r2SCAN+rVV10 predicts that NaCa2Br5 in Cmcm has a heat of formation of -2.12 eV per atom. r2SCAN+U predicts that Sr4CuZnW2O12 in P4/m has a largest on-site spin moment (sphere-integrated) of 0.75 μ_B. r2SCAN-L predicts that MoIr in P4/mmm has a heat of formation of -0.29 eV per atom. DFT (r2SCAN) gives TaCoAs in P-62m a per-atom electron population of the occupied Ta(5d) states of 4.3, a tantalum 5d band centre (filled states only, Fermi level at zero) of -3.35 eV, a per-atom electron population of the occupied Co(3d) states of 8.0, a cobalt 3d band centre (filled states only, Fermi level at zero) of -1.95 eV, a per-atom electron population of the occupied As(4s) states of 1.4 and an arsenic 4s band centre (filled states only, Fermi level at zero) of -13.29 eV. HSE06 with spin–orbit coupling gives hole transport in wurtzstannite Cu2HgGeS4 a peak thermoelectric power factor per relaxation time at 300 K for a thermopower magnitude of 100 μV/K or more of 8.8 ×10¹⁰ W/(m K² s). r2SCAN+D3(BJ)-ATM predicts that BeZn3S2Se2 in R3m has an electron effective mass m* of 0.20 m0. r2SCAN with HSE06 band edges gives O on N's site in Mg4ZrN4 in P-1 (site 2i at 0.35 0.34 0.49) (remark: further charges may be stable) a transition level ε(+1/0) measured from the VBM of 2.38 eV and a transition level ε(+1/0) measured down from the CBM of 0.03 eV. DFT-PBEsol predicts that HgZnSn2Sb4 in I-4 (+4.5% shear deformation between [110] and [001]) has a strain-induced change in total energy of 5.284 meV atom⁻¹ and a tangential stress of 1.173 GPa.